Calculated properties

DFT-PBEsol run on In2Ga2AsSb3 [P3m1] finished: cell volume V = 240.4 Å³, number of formula units Z = 1
DFT-PBEsol run on Au2AgGa2 [P-3m1] finished: unit cell volume = 91.43 Å³, number of formula units Z = 1